With DFT-r2SCAN, we obtain for LiCaCo4Si4 (P4/mmm) a cell volume V of 141.0 Å³ and a number of atoms in the cell of 10.

Calculations on AsCs$_4$I (No. 166) with DFT (LDA) yield a cell volume V (hexagonal axes, Z = 3) of 942.9 Å³ and a volume per atom of 52.38 Å³.

Calculations on Ca2ZnSb2 (C2/m) with SevenNet-l3i5 (machine-learned potential) yield a cell volume V of 553.1 Å³, a number of formula units Z of 4 and a volume per atom of 27.66 Å³.

With DFT-PBEsol, we obtain for FeB-type zirconium monogermanide a cell volume V of 146.5 Å³, a number of atoms in the cell of 8 and a volume per atom of 18.31 Å³.

Calculations on PdCo2Si6 (Immm) with DFT-PBE yield a cell volume V (Z = 2) of 249.8 Å³.

With DFT-PBEsol, we obtain for ordered Ta$_{1.5}$Nb$_{0.5}$Mo (No. 123) a cell volume V of 100.3 Å³ and a number of atoms in the cell of 6.

With DFT-r2SCAN, we obtain for PdRaZn (No. 129) a cell volume V of 177.4 Å³ and a number of formula units Z of 2.

Calculations on As$_2$NaPt$_4$ (No. 65) with DFT-r2SCAN yield a cell volume V of 265.6 Å³, a number of formula units Z of 2 and a volume per atom of 18.97 Å³.

Calculations on Ag3Sn2Ge3P6 (I-43m) with DFT-r2SCAN yield a cell volume V (56 atoms) of 1172 Å³.

With DFT (LDA), we obtain for Se$_6$Sn$_2$Zr (No. 12) a cell volume V of 443.2 Å³ and a number of formula units Z of 2.

Calculations on PbSi11 (P3m1) with DFT-r2SCAN yield a cell volume V of 257.5 Å³ and a number of atoms in the cell of 12.

Calculations on Bi7Sb (R3m) with DFT-PBEsol yield a cell volume V (hexagonal axes, 24 atoms) of 819.1 Å³.

With MACE-MPA-0+D3(BJ) (machine-learned potential), we obtain for Cd$_3$O$_{10}$Te$_3$ (No. 4) a cell volume V of 473.7 Å³ and a number of atoms in the cell of 32.

With DFT-r2SCAN, we obtain for Mg2AgGa5 (I4/mmm) a cell volume V (16 atoms) of 294.9 Å³.

Calculations on Be$_2$CdSe$_4$Zn (No. 82) with r²SCAN+rVV10+SOC yield a cell volume V (16 atoms) of 331.7 Å³ and a volume per atom of 20.73 Å³.

With DFT-r2SCAN, we obtain for Zr5Sn3N (P63/mcm) a cell volume V of 357.5 Å³ and a number of formula units Z of 2.

With MACE-MPA-0+D3(BJ) (machine-learned potential), we obtain for NbO$_8$Si$_2$Y (No. 119) a cell volume V of 272.3 Å³, a number of formula units Z of 2 and a volume per atom of 11.35 Å³.

Calculations on B$_4$ReTaW$_2$ (No. 25) with DFT-r2SCAN yield a cell volume V (Z = 1) of 83.68 Å³.

With DFT-PBEsol, we obtain for Ag$_2$In$_2$Se$_3$Te (No. 42) a cell volume V of 915.3 Å³ and a number of formula units Z of 4.

With DFT-PBEsol, we obtain for Mo$_3$Ni$_5$ (No. 25) a cell volume V (Z = 1) of 97.89 Å³.

With BLYP, we obtain for LiN3 (C2/m) a cell volume V (8 atoms) of 94.80 Å³.

With DFT-r2SCAN, we obtain for HgLiO$_4$V (No. 74) a cell volume V of 372.7 Å³ and a number of formula units Z of 4.

Calculations on CaGaN$_3$Sr$_2$ (No. 123) with r²SCAN+D4 yield a cell volume V of 127.6 Å³, a number of formula units Z of 1 and a volume per atom of 18.23 Å³.

Calculations on Cs2HgS2 (C2/m) with r²SCAN+rVV10 yield a cell volume V of 367.4 Å³, a number of formula units Z of 2 and a volume per atom of 36.74 Å³.